First-principles data

Within r2SCAN, Cu<sub>2</sub>Ge (Pnma, no. 62) is found to have a net magnetization of 0.0 μB per atom.
Within LDA, SmRu<sub>2</sub>Si<sub>2</sub> (I4/mmm, no. 139) (remark: 4f moments left out) is found to have a net magnetization of 0.0 μB per atom.
MgRh<sub>3</sub>O<sub>6</sub> (P2/m, no. 10) was studied in r2SCAN, where its net magnetization equals 0.0 μB per atom.
Within r2SCAN, VNi<sub>3</sub>Ga<sub>2</sub> (P4/mmm, no. 123) is found to have a net magnetization of 0.0 μB per atom.